First-principles data

Rb₂Li₂HfSe₄ (C2/m) was studied in DD-r2SCANH with spin-orbit coupling, where its theoretical VBM–CBM gap equals 2.4 eV.

Within HSE06, CaEu2SnS4 (Cmmm) is found to have a theoretical smallest valence-to-conduction band separation at the same k-point of 1.28 eV.

Within HSE06, Ca3Ti2Ta2N8 (C2/m) is found to have a theoretical VBM–CBM gap of 1.7 eV.

NbW₃ (Pm3̄m) was studied in PET-OMAD-S (machine-learned potential), where its lowest optical-branch frequency at the BZ center (negative for an imaginary mode) equals 80.67 cm⁻¹.